Computed values

compound & symmetry & functional & remark & result \\
\hline
Cs$_3$La$_3$Te$_5$S & Cm & TM & - & volume of the unit cell (24 atoms) 977.4 Å³ \\
HfRuN & Pm & PBEsol & - & volume of the conventional unit cell 155.8 Å³; number of formula units Z 4 \\
Ti4NiBe3 & Im-3m & r2SCAN & - & conventional cell volume 206.9 Å³; number of formula units Z 2; volume per atom 12.93 Å³ \\
LiNbO3-type LiTaO$_3$ & - & PBEsol & - & unit-cell volume (hexagonal axes, 30 atoms) 318.9 Å³; volume per atom 10.63 Å³ \\
rhombohedral Bi & R-3m & r2SCAN & - & unit cell volume (hexagonal axes) 219.6 Å³; number of atoms in the cell 6 \\
hexagonal MnSb & - & PET-OMat-S (machine-learned potential) & - & unit cell volume 80.56 Å³; number of formula units Z 2 \\
Sc$_6$PdPt$_5$ & Cmmm & r2SCAN & - & volume of the conventional unit cell (24 atoms) 425.5 Å³ \\
HgMg$_3$S$_2$Te$_2$ & R3m & PBEsol & - & unit cell volume (hexagonal axes) 671.9 Å³; number of atoms in the cell 24 \\
PdHg$_2$Sn & Cmce & r2SCAN+rVV10 & - & cell volume 707.2 Å³; number of formula units Z 8; volume per atom 22.10 Å³ \\
Ag$_3$Mn$_3$VS$_8$ & R-3m & r2SCAN & - & volume of the unit cell (hexagonal axes) 819.5 Å³; number of atoms in the cell 45; volume per atom 18.21 Å³ \\
tetragonal MoSi$_2$ & - & PBE+D3 & - & unit cell volume (Z = 2) 78.78 Å³ \\
BaPbGa2Al2Se8 & P422 & HSE06 & - & cell volume 390.8 Å³; number of formula units Z 1; volume per atom 27.92 Å³ \\
Pb2Sn2SeS2Te & Cm & LDA & - & cell volume 420.0 Å³; number of formula units Z 2 \\
HfZr4C4 & I4/m & r2SCAN & - & volume of the unit cell (Z = 2) 260.4 Å³ \\
CdInPuBr$_6$ & P-31c & r2SCAN+rVV10 & - & cell volume V 630.4 Å³; number of atoms in the cell 18 \\
Ru$_3$Ga & Fm-3m & PBEsol & - & volume of the unit cell 218.6 Å³; number of formula units Z 4 \\
Na$_6$OTe$_2$ & Fm-3m & LAK & - & unit cell volume 898.4 Å³; number of formula units Z 4; volume per atom 24.95 Å³ \\
Ta$_2$NbAsP$_2$ & Cc & LDA & - & cell volume 379.7 Å³; number of formula units Z 4 \\
3R-MoSe2 & R3m & rev-vdW-DF2 & - & cell volume V (hexagonal axes) 184.3 Å³; number of atoms in the cell 9; volume per atom 20.47 Å³ \\
RbAgSnBi2 & Pnma & r2SCAN & - & conventional cell volume (Z = 4) 680.2 Å³ \\
Bi$_2$TeO$_6$ & Cmce & r2SCAN & - & unit cell volume 483.5 Å³; number of formula units Z 4; volume per atom 13.43 Å³ \\
Na$_4$ZnTeO$_6$ & C2 & r2SCAN & - & unit cell volume 275.0 Å³; number of atoms in the cell 24 \\
NaLiTlPO$_4$ & I-4 & WC & - & cell volume V 211.7 Å³; number of atoms in the cell 16; volume per atom 13.23 Å³ \\
AuSe & C2/c & PBEsol & - & unit cell volume (8 atoms) 174.7 Å³ \\
breithauptite (NiSb) & P63/mmc & HSE06 & - & unit cell volume (4 atoms) 67.58 Å³; volume per atom 16.90 Å³ \\
cubic perovskite SrMnO$_3$ & - & MACE-MPA-0 (machine-learned potential) & not the ground state & unit cell volume (5 atoms) 58.44 Å³ \\
Y(BF$_4$)$_3$ & Fm-3c & r2SCAN & - & unit cell volume 1818 Å³; number of formula units Z 8; volume per atom 14.20 Å³ \\
MnFePt2Ni8 & C2/m & r2SCAN & - & volume of the unit cell (Z = 2) 283.2 Å³ \\
In$_4$Ga$_2$AsP$_2$Sb$_3$ & P1 & LDA & - & unit-cell volume 329.6 Å³; number of atoms in the cell 12; volume per atom 27.46 Å³ \\
ZnGa$_2$TiO$_6$ & P1 & r2SCAN & - & unit cell volume (40 atoms) 429.2 Å³ \\
Mg2GeZnO4 & P4/mmm & PBEsol & - & conventional cell volume 84.30 Å³; number of atoms in the cell 8 \\
YMnRh2 & Pmmm & PBEsol & - & unit cell volume (4 atoms) 65.35 Å³ \\